First-principles data

- Zr2TiGa2 (P4/mbm): r2SCAN cell volume 189.9 Å³, number of formula units Z 2